First-principles data

We ran r²SCAN on Hf3TiN5 in C2/m and found that its unit cell volume is 815.8 Å³ and its number of atoms in the cell is 72.
We ran SevenNet-0 (machine-learned potential) on cubic TiNiSb (titanium nickel antimonide) in F4̄3m and found that its volume of the conventional unit cell (Z = 4) is 210.9 Å³ and its volume per atom is 17.58 Å³.